DFT results

| crystal | space group | method | result |
|---|---|---|---|
| GeHg4Mg11Te16 | C222 | HSEsol | cell volume 2145 Å³; number of atoms in the cell 64 |
| CdPb4Se5 | I4/mmm | DFT-r2SCAN | cell volume V (Z = 2) 568.3 Å³ |